With PBEsol0, we obtain for ottemannite (tin sesquisulfide) (remark: without LO-TO splitting) a highest-frequency Γ mode without LO–TO splitting of 334 1/cm.
Calculations on GaAlAsSb (space group No. 160) (+4.5% shear, axes [11-20] and [0001]) with DFT-PBEsol (remark: without LO-TO splitting) yield a highest-frequency Γ mode without LO–TO splitting of 357 1/cm.